With optB88-vdW, we obtain for trigonal RuPd2O6 (space group P-31m) a unit cell volume of 104.3 Å³ and a number of atoms in the cell of 9.
Calculations on cubic ScRhCuSi (space group F-43m) with LDA yield a unit cell volume of 218.5 Å³, a number of atoms in the cell of 16 and a volume per atom of 13.66 Å³.
Calculations on hexagonal BaAgP (space group P63/mmc) with HSE06 yield a unit cell volume of 157.0 Å³, a number of atoms in the cell of 6 and a volume per atom of 26.16 Å³.
Calculations on TaVMoRu (space group F-43m) with PBEsol yield a unit cell volume of 235.6 Å³, a number of atoms in the cell of 16 and a volume per atom of 14.72 Å³.